Within HSE06 + SOC, Sc₂GeTe₄ (C2/m) is found to have an intrinsic conductivity per unit relaxation time (σ/τ) at T = 300 K of 5.5e-06 ×10¹⁸ per Ω m s, an intrinsic conductivity per unit relaxation time (σ/τ) at T = 600 K of 0.011 ×10¹⁸ per Ω m s and an intrinsic conductivity per unit relaxation time (σ/τ) at T = 900 K of 0.18 ×10¹⁸ per Ω m s.
Within DFT (r2SCAN), Ni₂BiTe (P6̄m2) is found to have a density of states at the Fermi level with spin-orbit coupling of 0.65 per eV per atom.
Y₂Pt₃Zn (P6₃/mmc) was studied in DFT (r2SCAN), where its second-order elastic constant C11 equals 267 GPa, its second-order elastic constant C12 equals 81.9 GPa, its second-order elastic constant C13 equals 97.2 GPa, its second-order elastic constant C33 equals 261 GPa and its second-order elastic constant C44 equals 39.8 GPa.
C₂₆H₃₈Ge₂N₄ (P1̄) was studied in hybrid DFT (HSE06), where its calculated smallest direct gap equals 3.43 eV and its calculated E_gap with SO coupling equals 3.07 eV.